First-principles data

[r²SCAN+rVV10] Cu2Be3Te4 (space group Pm): magnetization M = 0.0 Bohr magnetons per atom
[DFT-r2SCAN] lithiowodginite (Ta3LiO8): mean net atomic charge of Li from Bader analysis = 0.92 e, mean net atomic charge of Ta from Bader analysis = 3.04 e, mean net atomic charge of O from Bader analysis = -1.25 e
[DFT-r2SCAN] Mg2BeSeTe2 (space group Imm2, #44), biaxial ε∥ = -2.4%, (010) plane: mean atomic volume = 27 Å3/atom
[r²SCAN+rVV10] 1T-TaSe2–ML GaSe interface: work of separation without relaxation = 0.243 J/m², interlayer spacing at the contact = 3.473 Å, work function Φ of the contact = 4.849 eV